compound & space group & case & method & surface energy [J/m²] \\
\hline
tetragonal Hg₃BeS₄ (102) & I4̄2m, #121 & - & r2SCAN & 0.3 \\
rhombohedral Pt₄B (101̄1) & R3̄m, #166 & terminated by 2 Pt, with B beneath & r2SCAN & 1.8 \\
AgCu2AsTe4 & I-42m & (110) surface & r2SCAN+rVV10 & 0.4 \\